Computed values

* CuRh5Al9 in R3, No. 146, at 9 GPa: r2SCAN average DOS within approximately ±0.4 eV of the Fermi level 0.395 states/eV per atom
* MgLaCu2Al in I-4m2, No. 119, Ba_La, 1 in 5: v2-sregTM average DOS within approximately ±0.4 eV of the Fermi level 0.734 states/eV per atom
* AgCu in R-3m, No. 166: rSCAN average DOS within approximately ±0.4 eV of the Fermi level 0.273 states/eV per atom
* Ta2MnSe4 in P-1, Fe substituting for Mn, 1 in 4: vdW-DF-cx average DOS within approximately ±0.4 eV of the Fermi level 0.458 states/eV per atom, DOS spin polarization near EF 18.56 %, total magnetic moment per cell 0.914 μB, maximum local spin moment 3.999 μB
* ZrNiGe in Pnma: MS-PBEl average DOS within approximately ±0.4 eV of the Fermi level 0.455 states/eV per atom
* MgZr4InC2 in P-6m2, No. 187: OFR2 average DOS within approximately ±0.4 eV of the Fermi level 0.550 states/eV per atom
* PdAuZn10 in C2/m, No. 12: rMS-RPBEl average DOS within approximately ±0.4 eV of the Fermi level 0.217 states/eV per atom
* Ru5Pt3 in Cmm2, No. 35: r2SCAN+SOC average DOS within approximately ±0.4 eV of the Fermi level 1.154 states/eV per atom
* La6GeTe3S2 in C2/m: EV93 average DOS within approximately ±0.4 eV of the Fermi level 0.506 states/eV per atom
* RhCuZn6 in Pmm2, No. 25, V_Rh^0, 32-atom cell: r2SCAN+SOC average DOS within approximately ±0.4 eV of the Fermi level 0.285 states/eV per atom
* Ta2Ni3 in P4/nmm, No. 129: LDA average DOS within approximately ±0.4 eV of the Fermi level 0.534 states/eV per atom
* BaCuSn in P-6m2, No. 187, Cu_Sn^0, 24-atom cell: BEEF-vdW average DOS within approximately ±0.4 eV of the Fermi level 0.612 states/eV per atom
* Sc5Sb4Se in I4/m, No. 87: r2SCAN average DOS within approximately ±0.4 eV of the Fermi level 0.325 states/eV per atom
* V in Im-3m, Sb substituting for V, 1 in 32: PBEsol average DOS within approximately ±0.4 eV of the Fermi level 1.459 states/eV per atom
* CoAgCu in P2/m, No. 10: HSE06 average DOS within approximately ±0.4 eV of the Fermi level 0.259 states/eV per atom, DOS spin polarization near EF -22.31 %, maximum local spin moment 2.293 μB
* CaPdSn in P2_1/c, No. 14: PBEsol average DOS within approximately ±0.4 eV of the Fermi level 0.425 states/eV per atom, Voigt–Reuss–Hill shear modulus 15.43 GPa, E_Hill 42.25 GPa, Poisson's ratio (Voigt–Reuss–Hill average) 0.369, polycrystalline longitudinal elastic wave velocity vl 3.437 km s⁻¹, transverse acoustic velocity vT in polycrystalline form 1.564 km s⁻¹
* Mg2Pt5Cu in I4/mmm, No. 139, V_Mg^0, 32-atom cell: HSE06 average DOS within approximately ±0.4 eV of the Fermi level 0.420 states/eV per atom
* Fe3Ir4Si in I4/mmm: HISS average DOS within approximately ±0.4 eV of the Fermi level 0.249 states/eV per atom, maximum local spin moment 3.759 μB
* A15 Nb3Bi, Al-for-Bi substitution, 1 out of 8: r2SCAN average DOS within approximately ±0.4 eV of the Fermi level 0.833 states/eV per atom
* WAl5 in P6_322, No. 182, Rh_W, 1 in 8: HSE06 average DOS within approximately ±0.4 eV of the Fermi level 0.177 states/eV per atom
* CaPtAs in I4_1md, No. 109: r2SCAN average DOS within approximately ±0.4 eV of the Fermi level 0.381 states/eV per atom
* TiW2CrN4 in P3m1, No. 156, P3m1 order with 4% unlike pairs: r2SCAN average DOS within approximately ±0.4 eV of the Fermi level 0.421 states/eV per atom, DOS spin polarization near EF -4.32 %, maximum local spin moment 2.602 μB, total energy with respect to the P3m1 configuration with 9% unlike-atom pairs -8.780 meV/atom
* Nb2WAlC2 in P6_3mc, No. 186, Al_W^0, 48-atom cell: HSE12s average DOS within approximately ±0.4 eV of the Fermi level 0.296 states/eV per atom
* GeSi3C3 in R3m, No. 160, at 10 GPa: MS-B86bl average DOS within approximately ±0.4 eV of the Fermi level 0.188 states/eV per atom